At the r2SCAN level, CuSc6S4 (Cmcm) shows a width of hyperbolic range of 0.00 eV and a mean interband ε2 from 800 to 2500 nm of 31.
According to vdW-DF2, tetragonal SrMg3SiN4 (#88) has an energy of formation of -1.1 eV/atom.
At the r²SCAN+U level, orthorhombic V2SiO5 (#70) shows a largest altermagnetic splitting of 0.16 eV, a mean altermagnetic splitting of 0.048 eV and a lead of the best altermagnetic order over the best other of 0.8 meV per magnetic atom.
At the HSE06 + spin-orbit coupling level, holes in orthorhombic magnesium selenate (MgSeO4) (#63) shows a Seebeck coefficient at 600 K (doping 1e+18 per cm³) of 775 μV/K, a Seebeck coefficient at 600 K (doping 1e+19 per cm³) of 577 μV/K, a Seebeck coefficient at 600 K (doping 1e+20 per cm³) of 381 μV/K and a Seebeck coefficient at 600 K (doping 1e+21 per cm³) of 198 μV/K.
According to r²SCAN with HSE06 band edges, the point defect Al_{Mg} in trigonal SrMg2N2 (#164) has a transition level above valence band (+1/0) of 2.90 eV and a transition level below conduction band (+1/0) of 0.01 eV.
According to r²SCAN+rVV10, Ag3BiTe3 (R-3) has a field gradient Vzz (Te) of -14.5 ×10²¹ V/m² and a field gradient's asymmetry (Te) of 0.23.
According to r²SCAN+rVV10, Ge3SbTe6 (P21/m) has an exfoliation energy of 30.7 meV/Å² and an exfoliation energy without the dispersion term of 10.64 meV/Å².
According to PBEsol, Fe3Zn (Fm-3m) has a net moment of 1.7 μB/atom.
According to r2SCAN, AgSbTeO6 (P-31c) (at 600 K) has a cubic forces at classical thermal displacements percent of harmonic of 18, a four phonon percent of heat carrying phonons scattering of 23 and a tunnelling percent of conductivity of 16.
At the mBEEF level, the point defect Bi_{Sb} (site 1 of 3) in trigonal In5GaP3Sb3 (#156) (site fraction 1/9) (remark: doubtful: it includes the strain energy of another functional's geometry) shows a substitution energy of 0.4 eV.
According to r²SCAN+U+rVV10, monoclinic NaMnSn2Cl8 (#10) has a field gradient Vzz (Na) of -0.37 ×10²¹ V/m², a field gradient's asymmetry (Na) of 0.40, a quadrupole coupling size (Na) of 0.932 MHz, a highest NQR line (Na) of 0.478 MHz, a field gradient Vzz (Mn) of 1.06 ×10²¹ V/m² and a field gradient's asymmetry (Mn) of 0.58.
According to r²SCAN+rVV10, Ag2HgSiTeSe3 (Cm) has a nearest neighbours (Si–Se) of 2.27 Å, a nearest neighbours (Si–Te) of 2.54 Å, a nearest neighbours (Ag–Se) of 2.59 Å and a nearest neighbours (Hg–Se) of 2.73 Å.
According to HSE06, the point defect C_{P} in cubic Ga7AlP8 (#216) (Wyckoff 16e, x = 0.38, y = 0.38, z = 0.38) has a transition level above valence band (0/-1) of 0.07 eV and a transition level below conduction band (0/-1) of 2.20 eV.
At the the study of doping limits (r²SCAN+rVV10, against HSE06's band edges) level, HgIn4As4Se (R3m) shows a n-type doping limit below the conduction-band bottom of -0.648 eV and a p-type doping limit above the valence-band top of 0.71 eV.
At the MACE-MPA-0 (machine-learned potential) level, tetragonal Cd3Zn2S5 (#119) shows a volume of 24 Å³/atom.
According to r2SCAN, Zr3Be3Si2B (Cmcm) has a bulk modulus of 153 GPa.
At the r2SCAN level, a monoclinic RbSm(CO3)2(001) slab (#15) (outermost layer O, subsurface O and O) shows a surface energy of 0.4 J/m2.
At the r2SCAN level, hexagonal Cr3AlC2 (#194) shows an interband ε2 (0.5 eV) of 73, an interband ε2 (0.75 eV) of 42, an interband ε2 (1 eV) of 27, an interband ε2 (1.25 eV) of 29, an interband ε2 (1.5 eV) of 23 and an interband ε2 (2 eV) of 16.
At the r2SCAN level, hexagonal Nd3NiAlS7 (#173) (evaluated at temperature T = 600 K) shows a cubic forces at classical thermal displacements percent of harmonic of 25, a four phonon percent of heat carrying phonons scattering of 8 and a tunnelling percent of conductivity of 26.
According to r2SCAN, tetragonal Ta4V3Rh (#123) has a field gradient Vzz (Ta) of 3.48 ×10²¹ V/m², a field gradient's asymmetry (Ta) of 0.54, a quadrupole coupling size (Ta) of 267 MHz, a highest NQR line (Ta) of 55.4 MHz, a field gradient Vzz (Rh) of 2.18 ×10²¹ V/m² and a field gradient's asymmetry (Rh) of 0.00.
According to HSE06, monoclinic Dy2CuB8O16 (#14) (remark: 4f levels left out) has a calculated least direct gap of 4.69 eV.
At the r2SCAN level, a tetragonal LaCr2P2(101) slab (#139) (10.7 Å thick) shows a net moment of 1.2 μB/atom.
At the r²SCAN with HSE06 band edges level, Y3Si5 on Si(110), with segregated In (remark: this method failed its lab check) shows an electron barrier of 0.51 eV and a hole barrier of 0.61 eV.
According to HSE06, monoclinic dipotassium cyanamide (K2CN2) (#12) has a calculated band gap of 4.5 eV.
According to r²SCAN+rVV10, CsPrCoS3 (Cmcm) has an energy of formation of -1.5 eV/atom.
According to r2SCAN, tetragonal Pt5CuSi (#123) has a field gradient Vzz (Cu) of 0.93 ×10²¹ V/m², a field gradient's asymmetry (Cu) of 0.00, a quadrupole coupling size (Cu) of 4.97 MHz, a highest NQR line (Cu) of 2.48 MHz and a field gradient's asymmetry (Si) of 0.00.
According to r2SCAN, tetragonal LaSc2Ag (#99) has a field gradient Vzz (La) of -18.2 ×10²¹ V/m², a field gradient's asymmetry (La) of 0.00, a quadrupole coupling size (La) of 90.9 MHz, a highest NQR line (La) of 19.5 MHz, a field gradient Vzz (Ag) of -7.23 ×10²¹ V/m² and a field gradient's asymmetry (Ag) of 0.00.
At the r²SCAN+U level, monoclinic HfMoO4 (#12) shows a mean phonon frequency (Hf) of 151 cm-1, a mean phonon frequency (Mo) of 245 cm-1 and a mean phonon frequency (O) of 445 cm-1.
According to r²SCAN+rVV10, triclinic C14H14B2N2NiO8S4 (#2) has an energy of formation of -0.5 eV/atom.
According to r²SCAN with HSE06 band edges, the point defect P_{S} in zinc blende cadmium(II) sulfide (#216) (growth conditions giving the lowest defect formation energy) has a formation energy with Fermi level at valence band top (charge +3) of 0.80 eV, a formation energy with Fermi level at valence band top (charge +2) of 0.62 eV, a formation energy with Fermi level at valence band top (charge +1) of 0.96 eV, a formation energy with Fermi level at valence band top (charge 0) of 1.32 eV and a formation energy with Fermi level at valence band top (charge -1) of 2.29 eV.
According to r²SCAN+rVV10, orthorhombic BaAu2SnS4 (#20) has an isochoric specific heat at 298 K of 0.237 J/(g K).
According to r²SCAN+rVV10, triclinic C15H14O2 (#2) has a bulk modulus of 12 GPa.